compound; space group; functional; volume of the unit cell (8 atoms) [Å³]
CsMg2Cd2As3; P4mm; DFT-PBEsol; 212.6